Simulation summary

r2SCAN+rVV10 and r2SCAN run on orthorhombic Ga2Te2S in No. 44 (remark: signs depend on the cell's orientation) finished: piezoelectric matrix element d15 (strain-charge form) = 8.5 pC/N, piezoelectric matrix element d24 (strain-charge form) = 14.6 pC/N, piezoelectric matrix element d31 (strain-charge form) = 0.9 pC/N, piezoelectric matrix element d32 (strain-charge form) = -0.6 pC/N, piezoelectric matrix element d33 (strain-charge form) = 3.7 pC/N
r2SCAN+rVV10 and r2SCAN run on monoclinic Ga4SnSe7 in No. 7 (remark: signs depend on the cell's orientation) finished: piezoelectric matrix element d11 (strain-charge form) = 0.3 pC/N, piezoelectric matrix element d12 (strain-charge form) = -0.1 pC/N, piezoelectric matrix element d13 (strain-charge form) = 0.9 pC/N, piezoelectric matrix element d15 (strain-charge form) = -1.1 pC/N, piezoelectric matrix element d24 (strain-charge form) = -0.5 pC/N, piezoelectric matrix element d26 (strain-charge form) = 5.3 pC/N
DFT-r2SCAN run on monoclinic GePN3 in No. 4 (remark: signs depend on the cell's orientation) finished: piezoelectric matrix element d34 (strain-charge form) = 6.8 pC/N, piezoelectric matrix element d36 (strain-charge form) = 1.3 pC/N
DFT-r2SCAN run on monoclinic Ag2TeS3 in No. 9 (remark: signs depend on the cell's orientation) finished: piezoelectric matrix element d11 (strain-charge form) = -0.7 pC/N, piezoelectric matrix element d12 (strain-charge form) = 5.0 pC/N, piezoelectric matrix element d13 (strain-charge form) = -17.1 pC/N, piezoelectric matrix element d15 (strain-charge form) = 46.9 pC/N, piezoelectric matrix element d24 (strain-charge form) = 15.2 pC/N, piezoelectric matrix element d26 (strain-charge form) = 1.5 pC/N
DFT-r2SCAN run on monoclinic Al10Si2O19 in No. 6 (remark: signs depend on the cell's orientation) finished: piezoelectric matrix element d31 (strain-charge form) = 0.9 pC/N, piezoelectric matrix element d32 (strain-charge form) = 1.0 pC/N, piezoelectric matrix element d33 (strain-charge form) = -4.0 pC/N, piezoelectric matrix element d35 (strain-charge form) = 1.4 pC/N
DFT-r2SCAN run on triclinic ZnInGaSeS3 in No. 1 (remark: signs depend on the cell's orientation) finished: piezoelectric matrix element d21 (strain-charge form) = 0.0 pC/N, piezoelectric matrix element d22 (strain-charge form) = 0.2 pC/N, piezoelectric matrix element d23 (strain-charge form) = -0.1 pC/N, piezoelectric matrix element d24 (strain-charge form) = -2.7 pC/N, piezoelectric matrix element d25 (strain-charge form) = -4.6 pC/N, piezoelectric matrix element d26 (strain-charge form) = 0.4 pC/N
DFT-r2SCAN run on Li3AlSiO5 in Pna21 (remark: signs depend on the cell's orientation) finished: piezoelectric matrix element d15 (strain-charge form) = -3.6 pC/N, piezoelectric matrix element d24 (strain-charge form) = -3.6 pC/N, piezoelectric matrix element d31 (strain-charge form) = -3.1 pC/N, piezoelectric matrix element d32 (strain-charge form) = -3.9 pC/N, piezoelectric matrix element d33 (strain-charge form) = 8.3 pC/N
DFT-r2SCAN run on triclinic Sr6Bi2O11 in No. 1 (remark: signs depend on the cell's orientation) finished: piezoelectric matrix element d21 (strain-charge form) = 0.7 pC/N, piezoelectric matrix element d22 (strain-charge form) = -1.2 pC/N, piezoelectric matrix element d23 (strain-charge form) = 0.3 pC/N, piezoelectric matrix element d24 (strain-charge form) = -0.6 pC/N, piezoelectric matrix element d25 (strain-charge form) = -0.4 pC/N, piezoelectric matrix element d26 (strain-charge form) = -2.0 pC/N
DFT-r2SCAN run on tetragonal CdBeSe2 in No. 122 (remark: signs depend on the cell's orientation) finished: piezoelectric matrix element d14 (strain-charge form) = 2.2 pC/N, piezoelectric matrix element d36 (strain-charge form) = 1.3 pC/N
r2SCAN+U+rVV10 and HSE06 run on monoclinic CoW2Cl10 in No. 9 (remark: signs depend on the cell's orientation) finished: piezoelectric matrix element d11 (strain-charge form) = -0.3 pC/N, piezoelectric matrix element d12 (strain-charge form) = -0.1 pC/N, piezoelectric matrix element d13 (strain-charge form) = 0.0 pC/N, piezoelectric matrix element d15 (strain-charge form) = 0.1 pC/N, piezoelectric matrix element d24 (strain-charge form) = 0.3 pC/N, piezoelectric matrix element d26 (strain-charge form) = -0.5 pC/N